| compound | space group | system | method | net magnetization [μB per atom] |
|---|---|---|---|---|
| Zn₂PN₃ | Imm2, orthorhombic | - | r2SCAN meta-GGA | 0.00 |
| Na2SnSe3 | Cc | - | r²SCAN+rVV10 | 0.00 |
| VAsBr | P3m1, trigonal | +2% uniaxial strain along [1-100], other dimensions held | optB88-vdW | 0.30 |
| cubic Cs₃AlF₆ | Fm3̄m, cubic | - | r2SCAN meta-GGA | 0.00 |